DFT (r2SCAN) predicts that Sc4Pt4Sb3Te in P-43m has a total spin moment of 0.00 μB per formula unit.
DFT (r2SCAN) predicts that Hf4VN4 in I4/m has a net magnetic moment of 1.22 μB/formula unit.
DFT (r2SCAN) predicts that Ti3MoMn4 in P4/mmm, No. 123 has a total spin moment of 0.00 μB per formula unit.
DFT (PBE) gives IrGeBi3Br2 in Cm, No. 8 a magnetic moment of 0.00 μB per formula unit.
DFT (PBEsol) gives WTi2VSe8 in Cmm2, No. 35 (remark: another spin order may be lower) a total spin moment per formula unit of 0.80 μB.
r2SCAN+rVV10 predicts that La3GaP4 in R-3m, No. 166 has a magnetic moment of 0.00 μB/formula unit.
r2SCANh predicts that Ba2ZnS3 in Pnma, No. 62 has a magnetic moment of 0.00 μB per formula unit.
HSE06+D3 gives Ru2VSi in Fm-3m, No. 225 (remark: in its own antiferromagnetic order) a magnetic moment of 0.00 μB/formula unit.
hybrid DFT (HSE06) gives InGaSbAs in Pna2_1, No. 33 a net magnetic moment of 0.00 μB/formula unit.
DFT (r2SCAN) predicts that La2MnSb4 in P-4m2, No. 115 has a net magnetic moment of 4.56 μB per formula unit.
r2SCAN+rVV10 predicts that InSn2Se2Br in P3m1, No. 156 has a total spin moment per formula unit of 0.00 μB.
DFT (r2SCAN) gives ClO2F3 in Pnma, No. 62 a net magnetic moment of 0.00 μB/formula unit.
DFT (r2SCAN) gives Co5Ni7ZnSi12 in Pmm2 a total magnetization per formula unit of 1.68 μ_B.
DFT (r2SCAN) gives Cu3VS4 in I-42m a magnetic moment of 0.00 μB/formula unit.
r2SCAN+rVV10 gives V5Se4S4 in C2/m a magnetic moment of 9.00 μB per formula unit.
DFT (r2SCAN) gives Ru2TaIn in P4/mmm, No. 123 a magnetic moment of 0.00 μB/formula unit.
SCAN gives vanadyl molybdate in P4/n, No. 85 (remark: in its own antiferromagnetic order) a magnetic moment per formula unit of 0.00 μB.
PBEsol+U gives H2MnOCl2 in Pnma (remark: other calculations of this phase find no net moment) a total magnetization of 5.00 μB per formula unit.
DFT (r2SCAN) predicts that Hf2ZnSi4 in Cmcm has a magnetic moment of 0.00 μB per formula unit.
DFT (PBEsol) gives HfAu in P4/nmm, No. 129 a total magnetic moment per formula unit of 0.00 μB.
DFT (r2SCAN) gives Co7Ni8Ga in I4/mmm a total magnetization per formula unit of 18.03 μ_B.
r2SCAN+rVV10 gives LiBrF2 in C2/m, No. 12 a total spin moment per formula unit of 0.00 μB.
DFT (r2SCAN) gives W15Tc in Pm-3m a total spin moment of 0.00 μB per formula unit.
WC predicts that C15 ZrFe2 in Fd-3m, No. 227 has a net magnetic moment of 2.99 μB per formula unit.